Simulation summary

[HSEsol] tetragonal CuAlSnSe4 [I-4]: unit cell volume (Z = 2) = 340.6 Å³
[PBEsol] rhombohedral PZO [R-3]: volume of the unit cell (hexagonal axes) = 494.9 Å³, number of atoms in the cell = 30
[r2SCAN] rhombohedral Ce2ON [R-3m]: volume of the unit cell (hexagonal axes) = 193.8 Å³, number of atoms in the cell = 12, volume per atom = 16.15 Å³
[r²SCAN+rVV10] AlCrS3 [Cmc21]: unit cell volume (20 atoms) = 386.0 Å³
[r²SCAN+rVV10] Cu3AlAs2 [P63/mmc]: volume of the unit cell (12 atoms) = 186.7 Å³
[r2SCAN] rock-salt lead selenide [Fm-3m]: conventional cell volume (Z = 4) = 235.7 Å³, volume per atom = 29.46 Å³
[PBEsol] cubic TiTaWGa [F-43m]: cell volume V (Z = 4) = 254.0 Å³
[PET-OMAD-S (machine-learned potential)] orthorhombic HfTaB2 [Amm2]: volume of the conventional unit cell = 94.63 Å³, number of formula units Z = 2
[r2SCAN] MgV2TeO7 [P-1]: unit cell volume (22 atoms) = 279.8 Å³
[PBEsol] tetragonal HfTiAs [I4/mmm]: volume of the unit cell (Z = 4) = 201.9 Å³, volume per atom = 16.83 Å³
[LDA] tetragonal ScAuGaAl4 [P4/mmm]: volume of the unit cell = 119.3 Å³, number of formula units Z = 1
[HSE06] hexagonal barium zirconate [P6_3/mmc]: unit cell volume = 460.4 Å³, number of atoms in the cell = 30, volume per atom = 15.35 Å³